DFT results

When hexagonal SrYZn4 (space group P6/mmm, No. 191) is calculated with DFT-r2SCAN, the resistivity times mean free path along worst axis is 28.2 ×10⁻¹⁶ Ω m².